Q: What does GGA-PBEsol give for monoclinic NiNaO2 (space group #14) (+3% [100]/[010] shear strain)?
A: The lowest optical-branch frequency at the BZ center (negative for an imaginary mode) is 128.0 1/cm.

Task: estimate the r2SCAN+U result for monoclinic TiRhAlO5 (space group #13) (nonmagnetic calculation).
Answer: mass density 5.43 g/cm³

Q: What does r2SCAN+rVV10 give for triclinic C12H12ClCuN4O4S4 (space group #2)?
A: The electron effective mass is 12.00 m_0.

Q: What does r2SCAN with HSE06's shift give for amorphous SiZrOxNy (Si:Zr = 91:9, O:N = 61:39) (remark: a learned potential made the glass)?
A: The computed Tauc gap is 4.095 eV and the index of refraction at 633 nm is 1.752.

Task: estimate the r2SCAN+rVV10 shifted to the HSE06 gap result for monoclinic ThMgK2Te4 (space group #10).
Answer: long-wavelength index of refraction 2.51, electronic contribution to the dielectric constant 6.31, index of refraction at 589 nm 2.84, static electronic birefringence 0.183, Δn(589 nm) 0.334 and direct absorption onset at α = 1 μm⁻¹ 2.38 eV

Task: estimate the r²SCAN result for monoclinic IrCoNb2Ge2 (space group #6).
Answer: electron mass in a direction 17° away from the perpendicular to the b–c plane 0.28 m_0, electron effective mass along b 0.29 m_0 and effective mass of electrons at an angle of 17° to the crystallographic c axis 0.30 m_0

Task: estimate the r²SCAN result for tetragonal Co2LaB2 (space group #139).
Answer: r2SCAN electron-phonon resistivity at 300 K in the lowest-resistivity direction, including any SOC correction 18.78 μΩ·cm

Task: estimate the HSE result for tetragonal GaZnTiHf (space group #119).
Answer: lowest optical-branch frequency at the BZ center (negative for an imaginary mode) 158.1 1/cm

Q: What does r²SCAN give for orthorhombic Al6Pd5Mg (space group #65)?
A: The free-carrier plasma frequency is 6.22 eV, the Fermi velocity vF (rms) is 9.43 ×10⁵ m/s, the ρλ is 12.5 ×10⁻¹⁶ Ω m², the smallest principal plasma frequency is 5.84 eV, the maximum plasma energy ħω_p is 6.85 eV and the resistivity–mean free path product along the best axis is 10.6 ×10⁻¹⁶ Ω m².

Task: estimate the GGA-PBEsol result for tetragonal NiPt2Co3Pd2 (space group #119).
Answer: mass density 13.61 g/cm³, mean distance to the closest neighbouring atom 2.597 Å, lattice parameter a 3.755 Å, c-axis lattice parameter 14.52 Å and average distance from the Pd site to its 12 nearest neighbors 2.626 Å

Q: What does r2SCAN+U+rVV10 with independent particles and HSE06's gap, where absorption reaches 1 per μm give for lawrencite (FeCl2) (space group #166) (at the r2SCAN+U+rVV10 geometry)?
A: The computed optical gap E_opt is 3.64 eV.

Q: What does r2SCAN+SOC give for monoclinic Yb2Si5N8 (space group #9)?
A: The spin-orbit-induced spin splitting in the valence band is 21 meV, the conduction band spin-splitting energy is 6 meV and the spin-splitting coefficient α for conduction electrons is 0.12 eV Å.